Calculated properties

## CsHBr2 [I4/mcm]
SG4 results
unit-cell volume: 558.3 Å³
number of atoms in the cell: 16

## NiAlSb [F-43m]
PBEsol results
unit-cell volume (12 atoms): 205.8 Å³

## Li2AuSn [F-43m]
PET-MAD-S 1.6 (machine-learned potential) results
unit-cell volume: 272.0 Å³
number of atoms in the cell: 16

## PdSe (palladium monoselenide) [P42/mmc]
PBEsol results
unit-cell volume: 85.98 Å³
number of atoms in the cell: 4